Compound	Symmetry	Method	Result
MnP-type GePd	-	DFT (PBE)	cell volume 132.3 Å³; number of atoms in the cell 8
AgF6Na	R-3, No. 148	SevenNet-l3i5 (machine-learned potential)	cell volume (hexagonal axes, Z = 3) 354.1 Å³; volume per atom 14.75 Å³
BaBiCuS3	Cmcm, No. 63	PET-OMat-S (machine-learned potential)	cell volume 588.0 Å³; number of formula units Z 4
AlBN3Y	P3m1, No. 156	r2SCAN meta-GGA	cell volume (6 atoms) 67.48 Å³; volume per atom 11.25 Å³
BeCa7Mo8O32	P1, No. 1	r2SCAN meta-GGA	cell volume 621.1 Å³; number of atoms in the cell 48
Al3As2GaNP	Cm, No. 8	DFT (PBEsol)	cell volume 295.3 Å³; number of formula units Z 2
ZrTi4Co	P4/mmm	r2SCAN meta-GGA	cell volume (Z = 1) 101.1 Å³
isomertieite (As2Pd11Sb2)	-	r2SCAN meta-GGA	cell volume (120 atoms) 1901 Å³